Computed values

## alpha-PbO2-type MgF2, Mg self-interstitial (Mg_i), growth conditions giving the lowest defect formation energy
r²SCAN with HSE06 band edges results
remark: further charges may be stable
charge-state +2 formation energy (EF at the VB maximum): -11.40 eV

## Zn0.625Mg0.375GeO3 [R-3], randomly mixed alloy
r2SCAN results
ΔEf: -2.0 eV atom⁻¹